Calculated properties

NiCuMoTi3 (#139); DFT-r2SCAN; unit cell volume (Z = 4): 347.5 Å³
Cs2FCl (#166); DFT-PBEsol; cell volume V (hexagonal axes, Z = 3): 391.9 Å³
IrRhLi4O6 (#5); DFT-r2SCAN; unit-cell volume (Z = 2): 215.3 Å³; volume per atom: 8.970 Å³
BaSrZr2O6 (Pmm2); DFT-PBE; unit-cell volume (10 atoms): 148.4 Å³
VMnCd (I4mm); DFT-r2SCAN; unit cell volume (Z = 2): 87.27 Å³
Zn4Rh3Ni (#123); DFT-r2SCAN; unit cell volume: 103.0 Å³; number of formula units Z: 1
Nb4B (#63); DFT-r2SCAN; cell volume: 315.6 Å³; number of formula units Z: 4
GaB5P3As3 (#156); DFT-r2SCAN; unit cell volume: 166.6 Å³; number of atoms in the cell: 12; volume per atom: 13.88 Å³
PbTi2C (#194); DFT-r2SCAN; cell volume V: 124.6 Å³; number of formula units Z: 2
CeS2I2 (P-1); r2SCAN+rVV10; cell volume V: 341.2 Å³; number of atoms in the cell: 10
fcc titanium; DFT-r2SCAN; volume of the unit cell: 69.45 Å³; number of atoms in the cell: 4
Hf2Ge3SiN8 (#6); DFT-PBE; volume of the unit cell (14 atoms): 192.7 Å³; volume per atom: 13.77 Å³
La2Au4HgGe (R-3m); DFT-PBEsol; unit cell volume (hexagonal axes, 24 atoms): 526.2 Å³
SnAu2In2 (#11); PET-OMAD-S (machine-learned potential); volume of the conventional unit cell (Z = 2): 238.5 Å³
HfSrK2O4 (#13); DFT-r2SCAN; unit-cell volume (16 atoms): 256.8 Å³
ordered ZnS0.5Se0.5 (#8); DFT-PBEsol; volume of the unit cell: 332.7 Å³; number of atoms in the cell: 16; volume per atom: 20.79 Å³
Sn4N2TeSe (#187); MS1; unit cell volume: 163.6 Å³; number of formula units Z: 1; volume per atom: 20.45 Å³
Sn2Fe3 (#166); DFT-PBEsol; unit cell volume (hexagonal axes): 463.6 Å³; number of formula units Z: 6
CdO (Fm-3m); DFT-PBEsol; cell volume V: 102.9 Å³; number of formula units Z: 4
In2W3Ti5 (#47); DFT-r2SCAN; unit cell volume: 343.8 Å³; number of formula units Z: 2
B2 AlIr (#221); DFT-PBE; unit-cell volume: 27.43 Å³; number of formula units Z: 1
BeKSb (#187); DFT-r2SCAN; unit-cell volume: 83.31 Å³; number of atoms in the cell: 3; volume per atom: 27.77 Å³
Sn3Hf5C (#193); DFT-r2SCAN; conventional cell volume: 350.1 Å³; number of atoms in the cell: 18
carbonyl sulfide (#160); r2SCAN+D3(BJ); cell volume V (hexagonal axes): 187.4 Å³; number of formula units Z: 3